Computed values

| crystal | symmetry | functional | result | experiment |
|---|---|---|---|---|
| HfCo3Al2 | P-3m1 | r2SCAN meta-GGA | G-modulus 105 GPa; Young modulus 259 GPa; Poisson's ratio ν 0.24; ρ 8.74 g/cc; modulus of hydrostatic compression 164 GPa; universal anisotropy index A^U 0.10 | - |
| NbGe2 | I4/mmm | r2SCAN meta-GGA | G-modulus 124 GPa; Young modulus 292 GPa; Poisson's ratio ν 0.18; ρ 8.11 g/cc; modulus of hydrostatic compression 151 GPa; universal anisotropy index A^U 0.69 | NbGe2 (CrSi2 type, P6222): density 8.295 g/cm³ (X-ray density) |
| (NS2)(AsF6) | C2/m | r2SCAN+rVV10 | G-modulus 7.0 GPa; Young modulus 18.7 GPa; Poisson's ratio ν 0.34; ρ 2.93 g/cc; modulus of hydrostatic compression 18.6 GPa; universal anisotropy index A^U 4.1 | density 2.66 g/cm³ (monoclinic, single crystal, 293 K, X-ray density, X-ray diffraction) |
| La12Ni6O25 | C222 | r2SCAN meta-GGA | G-modulus 67 GPa; Young modulus 174 GPa | - |